Simulation summary

Within r2SCAN meta-GGA, Y3MgRhIr2Sn2 (Amm2) is found to have a resistivity times mean free path along worst axis of 48.4 ×10⁻¹⁶ Ω m².
Ba2ZnSbP (#11) was studied in r²SCAN+rVV10, where its bulk over shear modulus equals 1.84, its longitudinal sound speed equals 3.46 km/s, its transverse sound speed equals 1.94 km/s, its mean sound speed equals 2.16 km/s, its Debye temperature equals 199 K and its minimum lattice thermal conductivity equals 0.39 W/(m K).
Ba8RhPtAg2 (P2/m) was studied in r2SCAN meta-GGA, where its electrons per atom (filled shells, Ag 4d) equals 9.9 and its band centre from the Fermi level (filled shells, Ag 4d) equals -5.18 eV.
As measured, ZnTiO3 (R-3) has a formation enthalpy of -309.1 kcal/mol (298 K). Within r2SCAN meta-GGA, ZnTiO3 (P-1) is found to have a formation energy of -2.5 eV/atom.